First-principles data

We ran r2SCAN meta-GGA on Ir3PdSn4 [P2/m] and found that its elastic constant (C11) is 285 GPa, its elastic constant (C12) is 112 GPa, its elastic constant (C13) is 114 GPa, its elastic constant (C22) is 195 GPa, its elastic constant (C23) is 139 GPa and its elastic constant (C33) is 192 GPa. We ran r2SCAN+U on K2Mn(SeO4)2·2H2O [P-1] and found that its elastic constant (C44) is 14.5 GPa, its elastic constant (C55) is 13.8 GPa, its elastic constant (C66) is 20.7 GPa, its elastic constant (C14) is 8.8 GPa, its elastic constant (C15) is -0.5 GPa and its elastic constant (C16) is -7.0 GPa. We ran r2SCAN meta-GGA on Pd2PtAl2 [Cmc2_1] (remark: elastically unstable) and found that its elastic constant (C11) is 259 GPa, its elastic constant (C12) is 126 GPa, its elastic constant (C13) is 146 GPa, its elastic constant (C22) is 249 GPa, its elastic constant (C23) is 98.1 GPa and its elastic constant (C33) is 246 GPa. When Fe4Al11 [P-1] is calculated with r2SCAN meta-GGA, the elastic constant (C11) is 236 GPa, the elastic constant (C12) is 67.2 GPa, the elastic constant (C13) is 88.5 GPa, the elastic constant (C22) is 256 GPa, the elastic constant (C23) is 85.4 GPa and the elastic constant (C33) is 243 GPa. When YPdSb2 [P4/nmm] is calculated with r2SCAN meta-GGA, the elastic constant (C11) is 112 GPa, the elastic constant (C12) is 50.8 GPa, the elastic constant (C13) is 57.7 GPa, the elastic constant (C33) is 108 GPa, the elastic constant (C44) is 32.0 GPa and the elastic constant (C66) is 29.6 GPa. When Y2B4C [Immm] is calculated with r2SCAN meta-GGA, the elastic constant (C11) is 352 GPa, the elastic constant (C12) is 33.9 GPa, the elastic constant (C13) is 97.2 GPa, the elastic constant (C22) is 458 GPa, the elastic constant (C23) is 54.0 GPa and the elastic constant (C33) is 313 GPa. When CuZn13 [C2/m] is calculated with r2SCAN meta-GGA, the elastic constant (C46) is 3.1 GPa. When SrInAsO [P6_3mc] is calculated with r2SCAN meta-GGA, the elastic constant (C11) is 114 GPa, the elastic constant (C12) is 44.8 GPa, the elastic constant (C13) is 33.9 GPa, the elastic constant (C33) is 77.2 GPa and the elastic constant (C44) is 29.0 GPa. When Y5Co2Al [I4/mcm] is calculated with r2SCAN meta-GGA, the elastic constant (C11) is 79.6 GPa, the elastic constant (C12) is 48.3 GPa, the elastic constant (C13) is 48.0 GPa, the elastic constant (C33) is 66.6 GPa, the elastic constant (C44) is 34.3 GPa and the elastic constant (C66) is 36.0 GPa. We ran r2SCAN meta-GGA on CaRhAl4 [Pmma] and found that its elastic constant (C44) is 72.5 GPa, its elastic constant (C55) is 47.9 GPa and its elastic constant (C66) is 80.5 GPa. We ran r2SCAN meta-GGA on Sc4C2AsS [P-6m2] and found that its elastic constant (C11) is 229 GPa, its elastic constant (C12) is 81.9 GPa, its elastic constant (C13) is 63.9 GPa, its elastic constant (C33) is 260 GPa and its elastic constant (C44) is 89.5 GPa. We ran r2SCAN meta-GGA on Mo3S4 [P-1] and found that its elastic constant (C44) is 93.8 GPa, its elastic constant (C55) is 84.6 GPa, its elastic constant (C66) is 80.0 GPa, its elastic constant (C14) is 20.8 GPa, its elastic constant (C15) is -6.1 GPa and its elastic constant (C16) is -1.8 GPa.